DFT results

| compound | symmetry | method | remark | result |
|---|---|---|---|---|
| Rb2Ga2SiGe | Amm2 | r2SCAN meta-GGA | - | unit-cell volume 354.1 Å³; number of formula units Z 2; volume per atom 29.51 Å³ |
| NiPt6Si | P4/mmm | DFT (PBEsol) | - | unit cell volume 113.3 Å³; number of formula units Z 1 |
| Sr3CuAu2 | Pnma | r2SCAN meta-GGA | - | unit cell volume (Z = 4) 703.0 Å³ |
| ScMn3P3 | Cm | r²SCAN+rVV10 | - | volume of the unit cell 2103 Å³; number of atoms in the cell 140 |
| Ge | Pbam | PET-OMAD-S (machine-learned potential) | - | conventional cell volume 380.6 Å³; number of atoms in the cell 16 |
| Ni2InAlO5 | C2 | r²SCAN+U | - | unit cell volume (144 atoms) 1505 Å³ |
| ordered Hf0.25Zr0.75O2 | P1 | BEEF-vdW | - | cell volume 144.4 Å³; number of atoms in the cell 12; volume per atom 12.03 Å³ |
| NiAs-type titanium monosulfide | - | vdW-DF2 | - | unit-cell volume 65.02 Å³; number of atoms in the cell 4; volume per atom 16.26 Å³ |
| Hf3S2Se3Te | Cm | rVV10 | - | conventional cell volume 468.5 Å³; number of atoms in the cell 18 |
| scandium(III) telluride | R-3m | r2SCAN meta-GGA | - | conventional cell volume (hexagonal axes, Z = 3) 466.5 Å³ |
| tantalum tetratelluride | P4/ncc | r²SCAN+rVV10 | - | unit cell volume 1777 Å³; number of formula units Z 12 |
| InGa2N3 | I-4m2 | GFN1-xTB (tight binding) | - | unit cell volume (12 atoms) 170.3 Å³; volume per atom 14.19 Å³ |
| W3SeS5 | Cmc21 | r²SCAN+rVV10 | - | conventional cell volume 668.5 Å³; number of atoms in the cell 36 |
| YSc2Al9 | P-3m1 | r2SCAN meta-GGA | - | unit cell volume (12 atoms) 212.5 Å³; volume per atom 17.71 Å³ |
| MgHg2S3 | P3m1 | DFT (PBEsol) | - | volume of the unit cell 146.9 Å³; number of formula units Z 1 |
| tetragonal rutile vanadium dioxide | - | MACE-MPA-0 (machine-learned potential) | doubtful: it relaxed to a cell whose proportions differ from the given one's by over 8% | unit cell volume (Z = 2) 62.05 Å³ |
| Cd2Zn2SSe3 | R3m | Stillinger-Weber (force field) | - | volume of the unit cell (hexagonal axes) 584.0 Å³; number of atoms in the cell 24 |
| 4H-zinc sulphide | - | DFT (PBEsol) | - | conventional cell volume (8 atoms) 153.7 Å³ |
| orthorhombic La2CoO4 | Cmce | r²SCAN+U | - | cell volume V (Z = 4) 390.0 Å³ |
| ThO2 | Fm-3m | r²SCANh | - | unit-cell volume (12 atoms) 175.0 Å³ |
| Cd2GeSe4 | I-42m | DFT (PBEsol) | - | conventional cell volume 384.9 Å³; number of formula units Z 2 |
| Mg2GaSn | I4/mmm | r2SCAN meta-GGA | - | conventional cell volume 168.4 Å³; number of atoms in the cell 8 |
| SnPb3 | Cm | DFT-LDA | - | unit cell volume (Z = 2) 288.9 Å³ |
| Gd3GaC | Pm-3m | optPBE-vdW | - | cell volume (5 atoms) 119.1 Å³ |